Computed values

Nb8Ni in I4/mmm, no. 139 by PET-OMat-S (machine-learned potential) → unit cell volume (Z = 2) 315.8 Å³
BCd2 in P-3m1, no. 164 by PBEsol → conventional cell volume (6 atoms) 94.74 Å³
Pt3Cu4 in R3m by PBEsol → conventional cell volume (hexagonal axes) 276.9 Å³, number of atoms in the cell 21
AlV2 in Cmcm, no. 63 by LDA → cell volume (Z = 4) 157.7 Å³, volume per atom 13.14 Å³
Br4ClCs2In in I4mm, no. 107 by r2SCAN → unit cell volume (Z = 2) 651.2 Å³
AgIn3Sb2Te2 in P-4m2, no. 115 by PBEsol → unit-cell volume 271.0 Å³, number of formula units Z 1, volume per atom 33.87 Å³
BNi4Y in P6/mmm, no. 191 by r2SCAN → volume of the unit cell 145.8 Å³, number of formula units Z 2
TiV3C2P2 in P3m1 by HSE03+SOC → volume of the unit cell (Z = 1) 88.89 Å³
AuHfPd in I4mm, no. 107 by HSE06 → cell volume (6 atoms) 105.4 Å³
AgCr2Ni in P4/mmm, no. 123 by r2SCAN → unit cell volume 56.63 Å³, number of atoms in the cell 4
AlGa3O6 in R-3, no. 148 by r2SCAN+rVV10 → unit-cell volume (hexagonal axes) 574.8 Å³, number of formula units Z 6, volume per atom 9.580 Å³
CrMnTe2 in P-3m1, no. 164 by r2SCAN → unit cell volume (Z = 1) 96.24 Å³
cubic perovskite PZO by r2SCAN → volume of the conventional unit cell (Z = 1) 72.07 Å³, volume per atom 14.41 Å³
ilmenite-type O3SnTi by PBEsol → unit cell volume (hexagonal axes, 30 atoms) 460.8 Å³
AcNa2PuSe4 in P2/m, no. 10 by r2SCAN+rVV10 → unit cell volume 225.8 Å³, number of formula units Z 1
Mo3Ta2Ti in P4/mmm, no. 123 by LAK → unit cell volume 102.7 Å³, number of formula units Z 1, volume per atom 17.11 Å³
Cs2Sb2Si in Ibam, no. 72 by r2SCAN+rVV10 → unit cell volume 843.6 Å³, number of formula units Z 4, volume per atom 42.18 Å³
C4Ta4V in I4/m, no. 87 by PET-OMat-S (machine-learned potential) → cell volume V 213.6 Å³, number of atoms in the cell 18
LuO6V2 in C2/m, no. 12 by PBEsol → volume of the unit cell (Z = 2) 252.7 Å³
orthopyroxene manganese metagermanate by LDA → unit cell volume 928.0 Å³, number of atoms in the cell 80, volume per atom 11.60 Å³
CoGe2Ni in Pmc21, no. 26 by MACE-MPA-0 (machine-learned potential) → unit-cell volume 107.8 Å³, number of atoms in the cell 8
SrCO3 in R3m by HSE06 → conventional cell volume (hexagonal axes, Z = 3) 197.0 Å³, volume per atom 13.14 Å³
In3GaAsSb3 in Amm2 by PET-MAD-S 1.6 (machine-learned potential) → volume of the unit cell 507.7 Å³, number of formula units Z 2
orthorhombic strontium orthosilicate by r2SCAN → conventional cell volume (Z = 4) 389.2 Å³
CdGePAs in I212121 by r2SCAN → unit cell volume 381.4 Å³, number of formula units Z 4
CrF6LiV in P312, no. 149 by PBE+U → volume of the unit cell 100.6 Å³, number of formula units Z 1, volume per atom 11.18 Å³
Mg21N30Ta10 in Cm, no. 8 by PBEsol → cell volume (Z = 2) 1270 Å³
BaKLaO9ReTi2 in P4mm, no. 99 by r2SCAN+U → volume of the conventional unit cell (Z = 1) 185.4 Å³
MnO6Pb2Ti in Fm-3m, no. 225 by SevenNet-l3i5 (machine-learned potential) (remark: not the ground state) → volume of the unit cell (Z = 4) 490.7 Å³, volume per atom 12.27 Å³
Ag2MoO4 in Fd-3m by PBE → cell volume V (Z = 8) 838.9 Å³, volume per atom 14.98 Å³
CdPb2Se4Sn in R3m, no. 160 by PBEsol → conventional cell volume (hexagonal axes) 631.0 Å³, number of atoms in the cell 24, volume per atom 26.29 Å³
Br2NbSe in C2/m, no. 12 by r2SCAN+rVV10 → unit cell volume (Z = 4) 445.0 Å³